First-principles data

With DFT-LDA, we obtain for GaPSe₄ in P-42c (remark: doubtful: it relaxed to a cell whose proportions differ from the given one's by over 8%) an E_form of -0.22 eV atom⁻¹.

With DFT (r2SCAN), we obtain for MgLi₂SiS₄ in I-42m an E_form of -1.35 eV atom⁻¹.

With hybrid DFT (HSE06), we obtain for CaB₂S₄ in I4/m (remark: doubtful: it includes the strain energy of another functional's geometry) an E_form of -0.95 eV atom⁻¹.

Calculations on Co₄Ni₈Pt in C2/m with DFT (r2SCAN) yield an E_form of -0.01 eV atom⁻¹.

With DFT (r2SCAN), we obtain for Ag₂Bi₂O₂SSe in P4mm (remark: doubtful: it includes the strain energy of another functional's geometry) an E_form of -0.71 eV atom⁻¹.

Calculations on LiNb3O8 in P21/c with hybrid DFT (HSE06) yield an E_form of -2.72 eV atom⁻¹.

With r²SCAN+rVV10, we obtain for MgB₂S₄ in P4₂/m an E_form of -0.69 eV atom⁻¹.

With DFT (r2SCAN), we obtain for Sc₂ZnN in Cmcm an E_form of -1.24 eV atom⁻¹.

With MACE-MPA-0 (machine-learned potential), we obtain for Ge₃InO in Cmcm an E_form of -0.15 eV atom⁻¹.

Calculations on CoAgSn₂ in P-3m1 with vdW-DF yield an E_form of 0.17 eV atom⁻¹.

Calculations on Ba₄Bi₃MgO₁₂ in Im-3m with DFT (r2SCAN) yield an E_form of -2.12 eV atom⁻¹.

With DFT (r2SCAN), we obtain for Ti₄N in Pm-3m an E_form of -0.82 eV atom⁻¹.

Calculations on Cu₂HgSnSeS₃ in Cm with optB86b-vdW yield an E_form of -0.29 eV atom⁻¹.

With DFT (r2SCAN), we obtain for Sc2Mo4Al3C3 in C2/c an E_form of -0.46 eV atom⁻¹.

With DFT (r2SCAN), we obtain for Tb₂Co₃Si₅ in C2/c an E_form of -0.72 eV atom⁻¹.

With r²SCAN+rVV10, we obtain for Rh2Al2Bi in P-3m1 an E_form of -0.88 eV atom⁻¹.

Calculations on Fe3(PO4)2(OH)2 in P21/c with r²SCAN+U yield an E_form of -1.98 eV atom⁻¹.

Calculations on bcc Hg with DFT (r2SCAN) yield an E_form of -0.01 eV atom⁻¹.

With SCAN, we obtain for NaKSeS in P3m1 an E_form of -0.96 eV atom⁻¹.

With r²SCAN+U+rVV10, we obtain for CsTlWCl₆ in P312 an E_form of -1.34 eV atom⁻¹.

Calculations on NaAgBi₂S₄ in I-4m2 with DFT (r2SCAN) yield an E_form of -0.57 eV atom⁻¹.

Calculations on HfNb2MoO6 in R3 with SCAN+rVV10 (remark: doubtful: it includes the strain energy of another functional's geometry) yield an E_form of -2.48 eV atom⁻¹.

Calculations on C₁₀H₁₂N₂O₃S in P-1 with r²SCAN+rVV10 yield an E_form of -0.16 eV atom⁻¹.

With SCAN, we obtain for Pb₃TaTi₂O₉ in P-3m1 (remark: doubtful: it includes the strain energy of another functional's geometry) an E_form of -2.51 eV atom⁻¹.

With OFR2, we obtain for bismuthinite (Bi₂S₃) an E_form of -0.41 eV atom⁻¹. When it is measured, the formation enthalpy is -143.1 kJ/mol (bismuthinite).

With DFT (r2SCAN), we obtain for GeSc₂Te₄ in I-4m2 (remark: doubtful: it includes the strain energy of another functional's geometry) an E_form of -0.94 eV atom⁻¹.

With r²SCAN+rVV10, we obtain for Sb₃O₄F in P2₁/c an E_form of -1.56 eV atom⁻¹.

With r²SCAN+rVV10, we obtain for ordered ZnSe₀.₅S₀.₅ in R3m an E_form of -0.89 eV atom⁻¹.

With DFT (r2SCAN), we obtain for HfPtCuGa in F-43m an E_form of -0.67 eV atom⁻¹.

Calculations on CaIrGa in Pnma with DFT (r2SCAN) yield an E_form of -0.68 eV atom⁻¹.

With PET-OMat-S (machine-learned potential), we obtain for Zn5In2S8 in I-4m2 an E_form of -0.72 eV atom⁻¹.

With DFT (r2SCAN), we obtain for Na₃TlRh₂O₆ in C2/m an E_form of -1.29 eV atom⁻¹.